DFT results

At the r²SCAN level, O<sub>9</sub>Pb<sub>2</sub>SnTi<sub>3</sub> (P-3m1) shows a volume of the unit cell (Z = 1) of 181.9 Å³. According to vdW-DF-cx, Ti2V3MoN6 (P3m1) has a volume of the unit cell (12 atoms) of 109.4 Å³ and a volume per atom of 9.117 Å³.